Computed values

- BaSi (space group Pnma, No. 62): vdW-DF-cx unit cell volume 242.3 Å³, number of formula units Z 4
- RbLi₂YCl₆ (space group R-3, No. 148): hybrid DFT (HSE06) unit cell volume (hexagonal axes) 889.6 Å³, number of formula units Z 3